Computed values

Calculations on non-crystalline Ta2O5-Bi2O3 (molar ratio 83:17) with r2SCAN+rVV10 (remark: a learned potential made the glass; this method failed its lab check; its conductivities tend to be low) yield an AF thermal conductivity at 100 K of 0.332 W/(m·K), an AF thermal conductivity at 150 K of 0.444 W/(m·K), an AF thermal conductivity at 200 K of 0.525 W/(m·K), an AF thermal conductivity at 250 K of 0.585 W/(m·K), an AF thermal conductivity at 400 K of 0.690 W/(m·K) and an AF thermal conductivity at 500 K of 0.724 W/(m·K).
Calculations on non-crystalline Ta2O5-TiO2-GeO2-HfO2 (molar ratio 35.1:28.4:27:9.5) with r2SCAN+rVV10 (remark: a learned potential made the glass; this method failed its lab check; its conductivities tend to be low) yield an AF thermal conductivity at 600 K of 0.824 W/(m·K).
With r2SCAN+rVV10, we obtain for amorphous Sn13Se87 (remark: a learned potential made the glass; this method failed its lab check; its conductivities tend to be low) an AF thermal conductivity at 600 K of 0.130 W/(m·K).
Calculations on non-crystalline SnO2-Ga2O3-WO3 (molar ratio 71.3:14.9:13.8) with r2SCAN+rVV10 (remark: a learned potential made the glass; this method failed its lab check; its conductivities tend to be low) yield an AF thermal conductivity at 600 K of 0.821 W/(m·K).
Calculations on non-crystalline SiO2-CaO (molar ratio 80:20) with r2SCAN+rVV10 (remark: a learned potential made the glass; this method failed its lab check; its conductivities tend to be low) yield an AF thermal conductivity at 600 K of 1.01 W/(m·K).
Calculations on non-crystalline Te56Se27Si17 with r2SCAN+rVV10 (remark: a learned potential made the glass; this method failed its lab check; its conductivities tend to be low) yield an AF thermal conductivity at 600 K of 0.121 W/(m·K).
With r2SCAN+rVV10, we obtain for non-crystalline SiO2-Al2O3-ZrO2 (molar ratio 52.5:25:22.5) (remark: a learned potential made the glass; this method failed its lab check; its conductivities tend to be low) an AF thermal conductivity at 600 K of 1.07 W/(m·K).
Calculations on non-crystalline Hf0.55Sc0.25Al0.2O0.71N0.71 with r2SCAN+rVV10 (remark: a learned potential made the glass; this method failed its lab check; its conductivities tend to be low) yield an AF thermal conductivity at 600 K of 0.943 W/(m·K).